Simulation summary

[r2SCAN meta-GGA] MgNiIrIn (F-43m, cubic): shear modulus = 49.2 GPa, Young's modulus = 132 GPa, Poisson ratio = 0.35, density = 10.6 g/cm³, hydrostatic bulk modulus = 144 GPa, universal anisotropy index = 4.1
[r2SCAN meta-GGA] CoBeB (P-62m, hexagonal): shear modulus = 122 GPa, Young's modulus = 313 GPa
[r2SCAN meta-GGA] Sc2Rh4GeSi (Amm2, orthorhombic): shear modulus = 74.6 GPa, Young's modulus = 196 GPa, Poisson ratio = 0.31, density = 8.23 g/cm³, hydrostatic bulk modulus = 171 GPa, universal anisotropy index = 0.23
[r2SCAN+rVV10] BaCu2SnSe3S (P1, triclinic): shear modulus = 18.0 GPa, Young's modulus = 46.6 GPa, Poisson ratio = 0.29, density = 5.27 g/cm³, hydrostatic bulk modulus = 35.2 GPa, universal anisotropy index = 0.79
[r2SCAN meta-GGA] Pt5AgSi (P4/mmm, tetragonal): shear modulus = 61.6 GPa, Young's modulus = 169 GPa
[r2SCAN meta-GGA] FeRhSi2 (P2_1, monoclinic): shear modulus = 100 GPa, Young's modulus = 256 GPa
[r2SCAN meta-GGA] Ca2Pd3P (R-3m): shear modulus = 33.4 GPa, Young's modulus = 90.2 GPa, Poisson ratio = 0.35, density = 6.64 g/cm³, hydrostatic bulk modulus = 102 GPa, universal anisotropy index = 1.0
[r2SCAN meta-GGA] ScWC2 (I4_1/amd, tetragonal): shear modulus = 203 GPa, Young's modulus = 490 GPa
[r2SCAN meta-GGA] face-centered cubic palladium: shear modulus = 58 GPa, Young's modulus = 157 GPa [observed: shear modulus = 48.3 GPa, Young's modulus = 124 GPa (fcc)]
[r2SCAN meta-GGA] NaCuAl2Te4 (I-4, tetragonal): shear modulus = 14 GPa, Young's modulus = 37 GPa
[r2SCAN meta-GGA] Ca2RhGa3 (P63/mmc): shear modulus = 50.6 GPa, Young's modulus = 125 GPa, Poisson ratio = 0.23, density = 5.72 g/cm³, hydrostatic bulk modulus = 75.5 GPa, universal anisotropy index = 0.20
[r2SCAN meta-GGA] Ca2LaSbO6 (P2_1/c, monoclinic): shear modulus = 61.6 GPa, Young's modulus = 160 GPa, Poisson ratio = 0.30, density = 5.18 g/cm³, hydrostatic bulk modulus = 130 GPa, universal anisotropy index = 0.32